First-principles data

TASK gives Hg1 Li2 S2 Se2 Si1 in Fmm2 a CBM effective mass of 0.27 m_e.